Computed values

## VMoAl (space group Cmcm)
r²SCAN results
Im ε_inter at ħω = 0.5 eV: 47
Im ε_inter at ħω = 0.75 eV: 40
Im ε_inter at ħω = 1 eV: 41
Im ε_inter at ħω = 1.25 eV: 35
Im ε_inter at ħω = 1.5 eV: 34
Im ε_inter at ħω = 2 eV: 26

## Ca2PaRh2 (space group C2/c)
r²SCAN results
Im ε_inter at ħω = 3 eV: 14
Im ε_inter at ħω = 5 eV: 7.1

## Ca2PtGe2 (space group C2/m)
r²SCAN results
Im ε_inter at ħω = 3 eV: 14
Im ε_inter at ħω = 5 eV: 6.6

## Mg8PdIn2 (space group Immm)
r²SCAN results
Im ε_inter at ħω = 0.5 eV: 63
Im ε_inter at ħω = 0.75 eV: 30
Im ε_inter at ħω = 1 eV: 27
Im ε_inter at ħω = 1.25 eV: 37
Im ε_inter at ħω = 1.5 eV: 46
Im ε_inter at ħω = 2 eV: 30